Simulation summary

Ta2O5 (space group I4/mmm) by r2SCAN meta-GGA -> unit cell volume (14 atoms) 263.0 Å³
P2OS2 (space group Cmc21) by HSE06+D3(BJ) -> conventional cell volume (20 atoms) 383.0 Å³, volume per atom 19.15 Å³